First-principles data

With r2SCAN+D3(BJ)+SOC, we obtain for the (010) surface of Pt5In in Cmmm (17.9 Å film) a DOS near EF (about ±0.2 eV) of 0.893 states/eV per atom.